DFT results

K₂CuRhCl₆ (No. 128) was studied in HSEsol, where its unit cell volume (20 atoms) equals 442.2 Å³ and its volume per atom equals 22.11 Å³.
Within r2SCAN+rVV10, InAsSe₃ (No. 36) is found to have a unit cell volume (20 atoms) of 495.2 Å³.
SnSi₄N₆ (No. 11) was studied in DFT-r2SCAN, where its unit cell volume equals 303.6 Å³, its number of formula units Z equals 2 and its volume per atom equals 13.80 Å³.
Within r2SCAN+rVV10, Sr2Pt2In (C2/c) is found to have a unit cell volume of 495.4 Å³, a number of atoms in the cell of 20 and a volume per atom of 24.77 Å³.
Within DFT-r2SCAN, Zr₂AuSb₃ (No. 115) is found to have a unit cell volume (6 atoms) of 138.7 Å³.
Within DFT-r2SCAN, CdAlInS2Te2 (C2) is found to have a unit cell volume (Z = 2) of 415.3 Å³ and a volume per atom of 29.67 Å³.
Within MACE-MPA-0 (machine-learned potential), TiRh4In3 (I4/mmm) (remark: doubtful: it relaxed to a cell whose proportions differ from the given one's by over 8%) is found to have a unit cell volume (16 atoms) of 264.0 Å³.
Within r2SCAN+U, Cr3O5 (C2/c) is found to have a unit cell volume (32 atoms) of 316.2 Å³.
Rb₂MgSiS₄ (No. 121) was studied in DFT-r2SCAN, where its unit cell volume equals 408.6 Å³, its number of formula units Z equals 2 and its volume per atom equals 25.54 Å³.
Within rev-vdW-DF2, WMoSe4 (P-3m1) is found to have a unit cell volume of 246.7 Å³, a number of formula units Z of 2 and a volume per atom of 20.56 Å³.
BaInN (No. 129) was studied in WC, where its unit cell volume equals 140.7 Å³, its number of formula units Z equals 2 and its volume per atom equals 23.46 Å³.
Within DFT-HSE06, HfMn4Zn (F-43m) (remark: doubtful: a missing or small moment may come from starting with too little spin, or none) is found to have a unit cell volume of 303.4 Å³, a number of formula units Z of 4 and a volume per atom of 12.64 Å³.
CdIn (No. 109) was studied in DFT-r2SCAN, where its unit cell volume (8 atoms) equals 197.8 Å³.
SnCl₂ (No. 8) was studied in r2SCAN+rVV10, where its unit cell volume equals 944.6 Å³ and its number of formula units Z equals 12.
Within DFT-PBEsol, LaAgInGa (No. 216) is found to have a unit cell volume (16 atoms) of 357.5 Å³.
Within DFT (LDA), In₂SeS (No. 160) is found to have a unit cell volume (hexagonal axes) of 313.5 Å³ and a number of atoms in the cell of 12.
Within PET-MAD-S 1.6 (machine-learned potential), TaPd₂ (No. 139) is found to have a unit cell volume of 94.54 Å³, a number of atoms in the cell of 6 and a volume per atom of 15.76 Å³.
Within r2SCAN+rVV10, CsZn₅GaS₇ (No. 31) is found to have a unit cell volume (28 atoms) of 608.2 Å³.
AgCuPbSiTe₄ (No. 82) was studied in DFT-HSE06, where its unit cell volume equals 510.7 Å³ and its number of formula units Z equals 2.
Within DFT-PBEsol, La2Si2ON4 (P21) is found to have a unit cell volume of 244.1 Å³ and a number of atoms in the cell of 18.
Ruddlesden–Popper Cs2SnI2Cl2 (I4/mmm) was studied in r2SCAN+rVV10, where its unit cell volume (14 atoms) equals 580.3 Å³.
Within DFT-r2SCAN, ZrNbN (No. 129) is found to have a unit cell volume (Z = 2) of 86.76 Å³ and a volume per atom of 14.46 Å³.
SnHf3O8 (P3m1) was studied in DFT-PBE, where its unit cell volume (12 atoms) equals 357.5 Å³.
SnReS₂Se₂ (No. 164) was studied in DFT (LDA), where its unit cell volume (Z = 1) equals 121.1 Å³ and its volume per atom equals 20.19 Å³.
Hf₄Ag₃PdCu₄ (No. 107) was studied in DFT-r2SCAN, where its unit cell volume (Z = 2) equals 395.0 Å³ and its volume per atom equals 16.46 Å³.
Within PET-OMAD-S (machine-learned potential), Hg₃ZnS₂Se₂ (No. 139) is found to have a unit cell volume of 329.7 Å³, a number of formula units Z of 2 and a volume per atom of 20.61 Å³.
Within DFT-r2SCAN, BaHgSn (No. 194) is found to have a unit cell volume (Z = 2) of 205.1 Å³.
HfTaCN (No. 156) was studied in PET-OMat-S (machine-learned potential), where its unit cell volume equals 45.94 Å³ and its number of formula units Z equals 1.
Within DFT-PBE, CsCl-type TiRu is found to have a unit cell volume (2 atoms) of 29.24 Å³.
Within DFT-HSE06, V₈Re (No. 139) is found to have a unit cell volume of 237.0 Å³ and a number of atoms in the cell of 18.
OsAsP (No. 10) was studied in DFT-r2SCAN, where its unit cell volume equals 95.66 Å³ and its number of formula units Z equals 2.
Within DFT-HSE06, cubic Laves phase TaCr₂ is found to have a unit cell volume (24 atoms) of 323.1 Å³ and a volume per atom of 13.46 Å³.